Rh (Fm-3m) | WC | unit cell volume (4 atoms): 54.60 Å³ | volume per atom: 13.65 Å³
Ti6RhTe2 (P-62m, No. 189) | DFT (r2SCAN) | volume of the unit cell (9 atoms): 160.5 Å³
BaPt2SnBi (P4/nmm, No. 129) | DFT (r2SCAN) | unit cell volume (10 atoms): 253.5 Å³
Al2AsP (I-42d) | HSE06+D3 | cell volume: 335.2 Å³ | number of atoms in the cell: 16
Mg4Ag3PtSb4 (P-43m, No. 215) | PET-OMAD-S (machine-learned potential) | cell volume: 264.4 Å³ | number of formula units Z: 1
MnTaN2 (Cmcm) | DFT (r2SCAN) | volume of the conventional unit cell: 164.2 Å³ | number of atoms in the cell: 16
GeSb2SeTe3 (Imm2, No. 44) | DFT (LDA) | volume of the unit cell: 417.2 Å³ | number of formula units Z: 2
IrNiCu2 (P4mm, No. 99) | r²SCAN+rVV10 | unit cell volume (Z = 1): 47.54 Å³